Ni3RhS6 (space group R3) was studied in DFT (r2SCAN), where its 3d-projected local density of states at the Fermi level per eV per nickel atom equals 0.26, its 4d-projected local density of states at the Fermi level per eV per rhodium atom equals 0.18 and its 3p-projected local density of states at the Fermi level per eV per sulfur atom equals 0.22. Y3Ir8Cu (space group R3m) was studied in DFT (r2SCAN), where its 4d-projected local density of states at the Fermi level per eV per yttrium atom equals 0.22, its 5d-projected local density of states at the Fermi level per eV per iridium atom equals 1.07 and its 3d-projected local density of states at the Fermi level per eV per copper atom equals 0.13. Within DFT (r2SCAN), Pd5InTe (space group P4/mmm) is found to have a 4d-projected local density of states at the Fermi level per eV per palladium atom of 0.31, a 5s-projected local density of states at the Fermi level per eV per indium atom of 0.030, a 5p-projected local density of states at the Fermi level per eV per indium atom of 0.33, a 5s-projected local density of states at the Fermi level per eV per tellurium atom of 0.085 and a 5p-projected local density of states at the Fermi level per eV per tellurium atom of 0.51. Pt3Sn2Ge2 (space group C2/m, #12) was studied in DFT (r2SCAN), where its 5d-projected local density of states at the Fermi level per eV per platinum atom equals 0.21, its 5s-projected local density of states at the Fermi level per eV per tin atom equals 0.056, its 5p-projected local density of states at the Fermi level per eV per tin atom equals 0.33, its 4s-projected local density of states at the Fermi level per eV per germanium atom equals 0.047 and its 4p-projected local density of states at the Fermi level per eV per germanium atom equals 0.36. BaRh5Sb2 (space group Immm, #71) was studied in DFT (r2SCAN), where its 5d-projected local density of states at the Fermi level per eV per barium atom equals 0.28, its 4d-projected local density of states at the Fermi level per eV per rhodium atom equals 0.72, its 5s-projected local density of states at the Fermi level per eV per antimony atom equals 0.046 and its 5p-projected local density of states at the Fermi level per eV per antimony atom equals 0.25. Ca3PtAl3 (space group C2/m, #12) was studied in DFT (r2SCAN), where its 3d-projected local density of states at the Fermi level per eV per calcium atom equals 0.44, its 5d-projected local density of states at the Fermi level per eV per platinum atom equals 0.18 and its 3p-projected local density of states at the Fermi level per eV per aluminum atom equals 0.63. Within DFT (r2SCAN), CrRuRh6 (space group P4/mmm, #123) is found to have a 3d-projected local density of states at the Fermi level per eV per chromium atom of 0.80, a 4d-projected local density of states at the Fermi level per eV per ruthenium atom of 1.38 and a 4d-projected local density of states at the Fermi level per eV per rhodium atom of 0.80. La4AuPTe2 (space group P2/m, #10) was studied in r2SCAN+rVV10, where its 5d-projected local density of states at the Fermi level per eV per lanthanum atom equals 1.09, its 4f-projected local density of states at the Fermi level per eV per lanthanum atom equals 0.11, its 5d-projected local density of states at the Fermi level per eV per gold atom equals 0.052, its 3p-projected local density of states at the Fermi level per eV per phosphorus atom equals 0.070, its 5s-projected local density of states at the Fermi level per eV per tellurium atom equals 0.011 and its 5p-projected local density of states at the Fermi level per eV per tellurium atom equals 0.11. Within DFT (r2SCAN), Nd5Co21B4 (space group P6/mmm, #191) is found to have a 5d-projected local density of states at the Fermi level per eV per neodymium atom of 0.32, a 3d-projected local density of states at the Fermi level per eV per cobalt atom of 0.86 and a 2p-projected local density of states at the Fermi level per eV per boron atom of 0.20. Within DFT (r2SCAN), Ti3Ag (space group Pm-3n) is found to have a 3d-projected local density of states at the Fermi level per eV per titanium atom of 1.21 and a 4d-projected local density of states at the Fermi level per eV per silver atom of 0.11. Within r2SCAN+rVV10, La3SbN (space group Cmmm, #65) is found to have a 5d-projected local density of states at the Fermi level per eV per lanthanum atom of 0.77, a 4f-projected local density of states at the Fermi level per eV per lanthanum atom of 0.11, a 5s-projected local density of states at the Fermi level per eV per antimony atom of 0.008, a 5p-projected local density of states at the Fermi level per eV per antimony atom of 0.14 and a 2p-projected local density of states at the Fermi level per eV per nitrogen atom of 0.049. Within DFT (r2SCAN), HfFe3Zn9 (space group C2/m, #12) is found to have a 5d-projected local density of states at the Fermi level per eV per hafnium atom of 0.74, a 3d-projected local density of states at the Fermi level per eV per iron atom of 0.81 and a 3d-projected local density of states at the Fermi level per eV per zinc atom of 0.010. Hf4FeCo (space group I422) was studied in DFT (r2SCAN), where its 5d-projected local density of states at the Fermi level per eV per hafnium atom equals 0.70, its 3d-projected local density of states at the Fermi level per eV per iron atom equals 0.61 and its 3d-projected local density of states at the Fermi level per eV per cobalt atom equals 0.42. Cr2NiRh2 (space group C2/m, #12) was studied in DFT (r2SCAN), where its 3d-projected local density of states at the Fermi level per eV per chromium atom equals 0.63, its 3d-projected local density of states at the Fermi level per eV per nickel atom equals 0.61 and its 4d-projected local density of states at the Fermi level per eV per rhodium atom equals 0.60. Zr3MnIr2 (space group P4/mmm, #123) was studied in DFT (r2SCAN), where its 4d-projected local density of states at the Fermi level per eV per zirconium atom equals 0.51, its 3d-projected local density of states at the Fermi level per eV per manganese atom equals 0.47 and its 5d-projected local density of states at the Fermi level per eV per iridium atom equals 0.46. Within DFT (r2SCAN), CoMnGaSe4 (space group P4122, #91) is found to have a 3d-projected local density of states at the Fermi level per eV per cobalt atom of 0.26, a 3d-projected local density of states at the Fermi level per eV per manganese atom of 0.12, a 4s-projected local density of states at the Fermi level per eV per gallium atom of 0.010, a 4p-projected local density of states at the Fermi level per eV per gallium atom of 0.039 and a 4p-projected local density of states at the Fermi level per eV per selenium atom of 0.13. Within DFT (r2SCAN), Y2NiIn3 (space group Pmm2, #25) is found to have a 4d-projected local density of states at the Fermi level per eV per yttrium atom of 0.77, a 3d-projected local density of states at the Fermi level per eV per nickel atom of 0.60, a 5s-projected local density of states at the Fermi level per eV per indium atom of 0.024 and a 5p-projected local density of states at the Fermi level per eV per indium atom of 0.29. Within DFT (r2SCAN), AuSn3 (space group I4/mmm, #139) is found to have a 5d-projected local density of states at the Fermi level per eV per gold atom of 0.066, a 5s-projected local density of states at the Fermi level per eV per tin atom of 0.041 and a 5p-projected local density of states at the Fermi level per eV per tin atom of 0.36. Within DFT (r2SCAN), LaCo2Zn9 (space group I41/amd, #141) is found to have a 5d-projected local density of states at the Fermi level per eV per lanthanum atom of 0.87, a 4f-projected local density of states at the Fermi level per eV per lanthanum atom of 0.099, a 3d-projected local density of states at the Fermi level per eV per cobalt atom of 1.10 and a 3d-projected local density of states at the Fermi level per eV per zinc atom of 0.010. Within DFT (r2SCAN), Ca2TiPt4Ge3 (space group P-4m2) is found to have a 3d-projected local density of states at the Fermi level per eV per calcium atom of 0.29, a 3d-projected local density of states at the Fermi level per eV per titanium atom of 1.28, a 5d-projected local density of states at the Fermi level per eV per platinum atom of 0.32, a 4s-projected local density of states at the Fermi level per eV per germanium atom of 0.037 and a 4p-projected local density of states at the Fermi level per eV per germanium atom of 0.42. GdNiZn (space group P-62m, #189) was studied in DFT (r2SCAN), where its 5d-projected local density of states at the Fermi level per eV per gadolinium atom equals 0.92, its 4f-projected local density of states at the Fermi level per eV per gadolinium atom equals 0.052, its 3d-projected local density of states at the Fermi level per eV per nickel atom equals 0.43 and its 3d-projected local density of states at the Fermi level per eV per zinc atom equals 0.010. SrAu5Ga (space group I-4m2, #119) was studied in DFT (r2SCAN), where its 4d-projected local density of states at the Fermi level per eV per strontium atom equals 0.48, its 5d-projected local density of states at the Fermi level per eV per gold atom equals 0.078, its 4s-projected local density of states at the Fermi level per eV per gallium atom equals 0.11 and its 4p-projected local density of states at the Fermi level per eV per gallium atom equals 0.40. Within DFT (r2SCAN), Ti4AlGeC2 (space group P-6m2, #187) is found to have a 3d-projected local density of states at the Fermi level per eV per titanium atom of 0.61, a 3p-projected local density of states at the Fermi level per eV per aluminum atom of 0.15, a 4s-projected local density of states at the Fermi level per eV per germanium atom of 0.017, a 4p-projected local density of states at the Fermi level per eV per germanium atom of 0.19 and a 2p-projected local density of states at the Fermi level per eV per carbon atom of 0.032. Within DFT (r2SCAN), Ba8SrAg2 (space group C2/m) is found to have a 5d-projected local density of states at the Fermi level per eV per barium atom of 0.96, a 4d-projected local density of states at the Fermi level per eV per strontium atom of 1.10 and a 4d-projected local density of states at the Fermi level per eV per silver atom of 0.024. Within DFT (r2SCAN), NiSnSb (space group Pmn21) is found to have a 3d-projected local density of states at the Fermi level per eV per nickel atom of 0.19, a 5s-projected local density of states at the Fermi level per eV per tin atom of 0.033, a 5p-projected local density of states at the Fermi level per eV per tin atom of 0.24, a 5s-projected local density of states at the Fermi level per eV per antimony atom of 0.027 and a 5p-projected local density of states at the Fermi level per eV per antimony atom of 0.34. V2W5Cr (space group Pbam, #55) was studied in DFT (r2SCAN), where its 3d-projected local density of states at the Fermi level per eV per vanadium atom equals 0.38, its 5d-projected local density of states at the Fermi level per eV per tungsten atom equals 0.23 and its 3d-projected local density of states at the Fermi level per eV per chromium atom equals 0.42. Within DFT (r2SCAN), K2Na3Pb (space group R-3m, #166) is found to have a 6s-projected local density of states at the Fermi level per eV per lead atom of 0.13 and a 6p-projected local density of states at the Fermi level per eV per lead atom of 0.70. Sc2PdGa (space group Fm-3m, #225) was studied in DFT (r2SCAN), where its 3d-projected local density of states at the Fermi level per eV per scandium atom equals 0.64, its 4d-projected local density of states at the Fermi level per eV per palladium atom equals 0.36, its 4s-projected local density of states at the Fermi level per eV per gallium atom equals 0.021 and its 4p-projected local density of states at the Fermi level per eV per gallium atom equals 0.58. Within DFT (r2SCAN), YPd7Sn2 (space group I4/mmm, #139) is found to have a 4d-projected local density of states at the Fermi level per eV per yttrium atom of 0.34, a 4d-projected local density of states at the Fermi level per eV per palladium atom of 0.16, a 5s-projected local density of states at the Fermi level per eV per tin atom of 0.094 and a 5p-projected local density of states at the Fermi level per eV per tin atom of 0.47. Within DFT (r2SCAN), La2Ru3B5 (space group C2, #5) is found to have a 5d-projected local density of states at the Fermi level per eV per lanthanum atom of 0.61, a 4f-projected local density of states at the Fermi level per eV per lanthanum atom of 0.078, a 4d-projected local density of states at the Fermi level per eV per ruthenium atom of 0.60 and a 2p-projected local density of states at the Fermi level per eV per boron atom of 0.19. Zr3Co6Si5 (space group Pmmn) was studied in DFT (r2SCAN), where its 4d-projected local density of states at the Fermi level per eV per zirconium atom equals 0.32, its 3d-projected local density of states at the Fermi level per eV per cobalt atom equals 0.43 and its 3p-projected local density of states at the Fermi level per eV per silicon atom equals 0.10. Ca3Te2 (space group R-3m) was studied in r2SCAN+rVV10, where its 3d-projected local density of states at the Fermi level per eV per calcium atom equals 0.26, its 5s-projected local density of states at the Fermi level per eV per tellurium atom equals 0.002 and its 5p-projected local density of states at the Fermi level per eV per tellurium atom equals 0.017.